1. Nb-V-Ga compound Nb₄VGa₃ (#140): r2SCAN quadrupole coupling size (V) 3.57 MHz, highest NQR line (V) 0.764 MHz